{"formula": "Ga₃V₃N₈", "sg": "Pm, no. 6", "xc": "PET-OMat-S (machine-learned potential)", "cell volume (Z = 1) [Å³]": 180.5, "volume per atom [Å³]": 12.89}
{"formula": "La₂AlCl", "sg": "R3̄m, no. 166", "xc": "r2SCAN+rVV10", "conventional cell volume (hexagonal axes) [Å³]": 346.9, "number of atoms in the cell": 12}
{"formula": "TiTa2Al2", "sg": "P4/mbm", "xc": "DFT-r2SCAN", "unit-cell volume (Z = 2) [Å³]": 167.6}
{"formula": "Cr₂NCl", "sg": "P3m1, no. 156", "xc": "PET-OMat-S (machine-learned potential)", "unit-cell volume [Å³]": 56.42, "number of formula units Z": 1, "volume per atom [Å³]": 14.11}
{"formula": "GeAs₄STe₆", "sg": "P3̄m1, no. 164", "xc": "rev-vdW-DF2", "conventional cell volume [Å³]": 321.4, "number of atoms in the cell": 12}
{"formula": "Ru₃AuAl₄", "sg": "Pmmm, no. 47", "xc": "DFT-r2SCAN", "cell volume [Å³]": 109.9, "number of atoms in the cell": 8}
{"formula": "Pd₃Hg", "sg": "Pm3̄m, no. 221", "xc": "DFT-PBEsol", "volume of the unit cell (Z = 1) [Å³]": 62.88}
{"formula": "CaClI", "sg": "C2/m, no. 12", "xc": "r2SCAN+rVV10", "unit cell volume [Å³]": 411.5, "number of atoms in the cell": 12}